Simulation summary

1. Sc2Cu3Au intermetallic (P4mm): DFT-r2SCAN computed band gap 0.00 eV